Q: What does HSE06 hybrid DFT give for the XPS Ag 3d5/2 signal of Ag3Sn2Si3P6 (space group #217)?
A: The binding energy from the valence band top is 366.83 eV.

Task: estimate the r2SCAN meta-GGA result for the XPS Mo 3d signal of molybdenum(III) oxide (space group #167) (reference: molybdenum, in space group 229).
Answer: binding energy from the valence band top 228.95 eV, binding energy shift 1.05 eV, initial state part of the shift 0.14 eV and screening part of the shift 0.91 eV